Calculated properties

HSE06 gives La₃AlO₆ (space group Cmc2₁) a total magnetic moment per atom of 0.00 μB/atom.
HISS gives CsNiS₂ (space group R3̄m) a total magnetic moment per atom of 0.25 μB/atom.
r2SCAN predicts that SrMgIn₂O₅ (space group P6̄m2) has a total magnetic moment per atom of 0.00 μB/atom.
HSE06 gives ZnGa₂GeN₄ (space group I4̄2m) a total magnetic moment per atom of 0.00 μB/atom.
r²SCAN+rVV10 predicts that La₄InSb₂ (space group I4̄2d) has a total magnetic moment per atom of 0.09 μB/atom.
PBEsol gives V₃Mn₄Ga (space group Pmmm) a total magnetic moment per atom of 0.22 μB/atom.
r2SCAN gives Ti₃TaFe₂ (space group P4/mmm) a total magnetic moment per atom of 0.05 μB/atom.
r2SCAN predicts that Zn2WO5 (space group P21/c) has a total magnetic moment per atom of 0.00 μB/atom.
WC predicts that Er2BiTe (space group R-3m) has a total magnetic moment per atom of 1.23 μB/atom.
r²SCAN+U gives Rb3NpF6 (space group P21/c) a total magnetic moment per atom of 0.40 μB/atom.
r2SCAN gives Mg₂Hg₂RuO₆ (space group C2/m) a total magnetic moment per atom of 0.00 μB/atom.
r2SCAN gives Ti₆Mn₆Co₃Ga₂Si (space group P3̄m1) a total magnetic moment per atom of 0.28 μB/atom.
r2SCAN gives SrZnTe₂ (space group P4̄2₁m) a total magnetic moment per atom of 0.00 μB/atom.
PBEsol gives Ti₂Sn (space group P6₃/mmc) a total magnetic moment per atom of 0.00 μB/atom.
r2SCAN gives Ti₄Pd (space group I4/mmm) a total magnetic moment per atom of 0.00 μB/atom.
r²SCAN+U+rVV10 predicts that RbTlFeBr₄ (space group P2₁) has a total magnetic moment per atom of 0.00 μB/atom.
r2SCAN gives Yb₅Si₃ (space group P6₃/mcm) a total magnetic moment per atom of 0.17 μB/atom.
HSE06 gives LaNi₄Ag (space group F4̄3m) (in the unit cell of LaPt₄Ag) a total magnetic moment per atom of 0.35 μB/atom.
r²SCAN+U predicts that Sr₃YFe₂O₈ (space group Cm) has a total magnetic moment per atom of 0.64 μB/atom.
r²SCAN+U predicts that Ti₃Ru₂Ir₃Si₂O₂₀ (space group Cmm2) (remark: the magnetic order is undecided) has a total magnetic moment per atom of 0.08 μB/atom.
r2SCAN predicts that AgCr2BiBr8 (space group I422) (remark: not the ground state) has a total magnetic moment per atom of 0.67 μB/atom.
r²SCAN+rVV10 predicts that Pb₃₁VSe₃₂ (space group I4/mmm) (remark: the magnetic order is undecided) has a total magnetic moment per atom of 0.05 μB/atom.
r2SCAN gives CdBeS₂ (space group Pna2₁) a total magnetic moment per atom of 0.00 μB/atom.
HSE06 gives Zn₃O(SO₄)₂ (space group Cmcm) a total magnetic moment per atom of 0.00 μB/atom.